DFT results

At the r²SCAN+rVV10 level, Bi₁₆I₆Pt₁₁ in P42₁2, No. 90 shows a volumetric mass density of 11.40 g/cm3, a ΔE vs. competing phases of 36 meV per atom, a cohesive energy per atom of 3.83 eV/atom and a N(EF) of 0.42 per eV per atom.

According to DFT-HSE06, CdMg₄S₆Zn in C2, No. 5 has a volumetric mass density of 3.632 g/cm3, a mean nearest-neighbour distance of 2.567 Å, an a-axis length of 6.400 Å, a b-axis lattice constant of 11.07 Å, a lattice parameter c of 6.405 Å and a conventional unit cell angle β of 109.6 °.